Task: estimate the PET-OMat-S (machine-learned potential) result for Ga7N3Sb2As2 in No. 1.
Answer: cell volume 265.2 Å³, number of formula units Z 1 and volume per atom 18.94 Å³

Task: estimate the DFT-r2SCAN result for Rb3Y3Se4S2 in No. 63.
Answer: cell volume 1417 Å³, number of atoms in the cell 48 and volume per atom 29.53 Å³

Q: What does r2SCAN+D3(BJ)-ATM give for Mg2ClI3 in No. 6?
A: The cell volume is 193.4 Å³ and the number of atoms in the cell is 6.

Q: What does DFT-r2SCAN give for TmP5O14 in C2/c?
A: The cell volume (Z = 8) is 2019 Å³.

Q: What does DFT-HSE06 give for CaAl2SiO6 in Cc?
A: The cell volume is 422.6 Å³ and the number of formula units Z is 4.

Q: What does PET-MAD-S 1.6 (machine-learned potential) give for LiYS2 in No. 123?
A: The cell volume (4 atoms) is 81.38 Å³ and the volume per atom is 20.34 Å³.

Q: What does DFT (LDA) give for Ga5AlP4As2 in No. 8?
A: The cell volume (Z = 2) is 497.3 Å³.

Q: What does DFT-r2SCAN give for ZnSiAsP in No. 24?
A: The cell volume is 322.4 Å³, the number of formula units Z is 4 and the volume per atom is 20.15 Å³.

Task: estimate the r2SCAN+rVV10 result for Sc3Bi2Te in No. 70.
Answer: cell volume (96 atoms) 2520 Å³ and volume per atom 26.25 Å³

Q: What does r2SCAN+rVV10 give for C4H12F6N10Si in No. 2?
A: The cell volume is 285.8 Å³ and the number of atoms in the cell is 33.

Task: estimate the DFT-r2SCAN result for sillenite-type Bi12GeO20.
Answer: cell volume (66 atoms) 1059 Å³

Q: What does DFT-HSE06 give for Cd2CrAl3O8 in No. 166?
A: The cell volume (hexagonal axes) is 450.1 Å³, the number of formula units Z is 3 and the volume per atom is 10.72 Å³.

Q: What does DFT-PBEsol give for InGaAl3Sb5 in No. 160?
A: The cell volume (hexagonal axes) is 905.9 Å³ and the number of atoms in the cell is 30.

Q: What does PW91 give for Fe3Sn in Fm-3m?
A: The cell volume (Z = 4) is 217.8 Å³.

Task: estimate the DFT-PBE result for Y2GaCd2As in Amm2.
Answer: cell volume (Z = 2) 274.6 Å³

Task: estimate the HSEsol result for Zr4CrC2N3 in I4mm (remark: not the ground state; doubtful).
Answer: cell volume (20 atoms) 231.6 Å³ and volume per atom 11.58 Å³